DFT results

Formula & Space group & Theory & Remark & Electron effective mass [m0] \\
\hline
Ba$_{2}$F$_{8}$Th & No. 139 & r²SCAN & - & 0.76 \\
SnTiO$_4$ & Cc, no. 9 & LDA & doubtful & 4.09 \\